First-principles data

Q: What does r²SCAN give for a H interstitial in Os2Al2Si (I4mm) (remark: may include the filling of a band)?
A: The binding energy of one added H atom is -1.46 eV.

Task: estimate the r²SCAN result for a H interstitial in Zr8CO3 (C2/m).
Answer: binding energy of one added H atom 1.15 eV, volume that one added H atom takes up 1.2 Å³ and change of the cell's net moment with one H atom added 0.00 μB

Task: estimate the r²SCAN result for interstitial H in Ni7B3 (P63mc).
Answer: binding energy of one added H atom -0.13 eV, volume that one added H atom takes up 3.0 Å³ and change of the cell's net moment with one H atom added 0.00 μB

Q: What does r²SCAN give for a H interstitial in Zr4InN2 (Cmcm)?
A: The binding energy of one added H atom is 0.72 eV, the volume that one added H atom takes up is 1.2 Å³ and the change of the cell's net moment with one H atom added is 0.00 μB.

Q: What does r²SCAN give for a H interstitial in W4BeB4 (Amm2)?
A: The binding energy of one added H atom is -1.71 eV, the volume that one added H atom takes up is 2.5 Å³ and the change of the cell's net moment with one H atom added is 0.00 μB.

Task: estimate the r²SCAN result for interstitial H in Mg4Ir7As6 (Im-3m).
Answer: binding energy of one added H atom -0.66 eV, volume that one added H atom takes up 3.9 Å³ and change of the cell's net moment with one H atom added 0.00 μB